First-principles data

In7Te10 [R32], Sb on Te's site by r²SCAN+rVV10, against HSE06's band edges -> defect's deepest level, from the nearer band edge 0.67 eV, defect's donor level, below the conduction-band bottom 0.67 eV, dopant acceptor level above the valence-band top 1.16 eV